First-principles data

CoRu (space group Pm-3m, No. 221); TPSS; conventional cell volume: 24.56 Å³; number of atoms in the cell: 2; volume per atom: 12.28 Å³
TiMoCN (space group R3m, No. 160); PET-MAD-S 1.6 (machine-learned potential); unit cell volume (hexagonal axes): 120.2 Å³; number of formula units Z: 3; volume per atom: 10.02 Å³
PtIn3 (space group I4/mmm, No. 139); r2SCAN; unit cell volume (Z = 2): 167.1 Å³
ZnNb2Se6 (space group P42/mnm, No. 136); PBE; conventional cell volume: 429.9 Å³; number of atoms in the cell: 18
Li2CaGeO4 (space group I-42m); PET-OMAD-S (machine-learned potential); cell volume V (Z = 2): 171.9 Å³
RuCo2NiIrAl5 (space group Amm2, No. 38); r2SCAN+rVV10; cell volume V (20 atoms): 244.6 Å³
Ba2Au3Al4As (space group P-4m2, No. 115); HSE06; cell volume (10 atoms): 227.4 Å³
Ta4Se3S5 (space group P3m1, No. 156); rVV10; cell volume V: 252.8 Å³; number of atoms in the cell: 12